First-principles data

* monoclinic Fe2Ni2Pt3 [C2/m]: DFT (PBEsol) cell volume V (14 atoms) 180.0 Å³, volume per atom 12.86 Å³
* monoclinic As2BaSb [C2/m]: DFT (PBEsol) cell volume V 468.4 Å³, number of formula units Z 4
* tetragonal MgN2Sn [I-42d]: DFT (PBEsol) volume of the unit cell (16 atoms) 223.1 Å³
* trigonal Pt5Si4 [P-3m1]: r2SCAN meta-GGA volume of the conventional unit cell 144.7 Å³, number of atoms in the cell 9
* rhombohedral NiSb2Sn [R3m]: DFT (PBEsol) volume of the conventional unit cell (hexagonal axes) 331.1 Å³, number of atoms in the cell 12
* cubic Co4Ge7Sn [P-43m]: r2SCAN meta-GGA unit cell volume 183.1 Å³, number of formula units Z 1
* La2InTe [Pmmm]: r2SCAN meta-GGA volume of the conventional unit cell 139.8 Å³, number of formula units Z 1
* tetragonal Ag2GaSnSr [I4mm]: r2SCAN meta-GGA unit-cell volume 236.8 Å³, number of atoms in the cell 10, volume per atom 23.68 Å³